{"formula": "Hg₃SnSe₄", "sg": "I-42m", "xc": "PET-MAD-S 1.6 (machine-learned potential)", "unit cell volume [Å³]": 508.1, "number of formula units Z": 2}
{"formula": "SnCdSCl₂", "sg": "Cmcm", "xc": "rev-vdW-DF2", "unit cell volume (Z = 4) [Å³]": 493.5}
{"formula": "Sn₃Ni₄Ca₄", "sg": "Cmcm", "xc": "DFT-r2SCAN", "unit cell volume [Å³]": 968.0, "number of formula units Z": 4}
{"formula": "RuAs₄", "sg": "P2₁/c", "xc": "DFT-PBE", "unit cell volume [Å³]": 193.1, "number of formula units Z": 2}
{"formula": "MnAgCsF₆", "sg": "F-43m", "xc": "r2SCAN+U", "unit cell volume [Å³]": 624.2, "number of formula units Z": 4}
{"formula": "hexagonal-diamond Ge", "sg": "P63/mmc", "xc": "DFT-PBE", "unit cell volume (4 atoms) [Å³]": 96.22}
{"formula": "ZrNi2Si6", "sg": "Immm", "xc": "DFT-PBEsol", "unit cell volume (18 atoms) [Å³]": 263.1}
{"formula": "La₂Na₂Se₃S", "sg": "Cm", "xc": "PBEsol+D3(BJ)", "unit cell volume [Å³]": 408.7, "number of formula units Z": 2}
{"formula": "CdAu₂I₄", "sg": "I-42m", "xc": "BEEF-vdW", "unit cell volume [Å³]": 563.0, "number of atoms in the cell": 14}
{"formula": "HfIn₂SiO₇", "sg": "Cm", "xc": "SevenNet-l3i5+D3(BJ) (machine-learned potential)", "unit cell volume (Z = 2) [Å³]": 301.3}
{"formula": "Cu2SiTe3", "sg": "Imm2", "xc": "PET-OMat-S (machine-learned potential)", "unit cell volume [Å³]": 319.2, "number of formula units Z": 2}
{"formula": "Cu₇BiO₁₂", "sg": "Im-3", "xc": "DFT-r2SCAN", "unit cell volume [Å³]": 384.4, "number of formula units Z": 2}